Formula  Space group  Method  Energy of mixing ΔE_mix (reference states: Ni2AuZn and Ni2AuCu, both in space group P4/mmm) [meV per atom]  Voigt-Reuss-Hill Poisson ratio ν_VRH  Isotropic aggregate VP [km/s]  Polycrystalline transverse sound velocity [km/s]  θD from elastic constants [K]
Ni6Au3ZnCu2  #12  GGA-PBEsol  6.249  0.351  4.691  2.246  324.9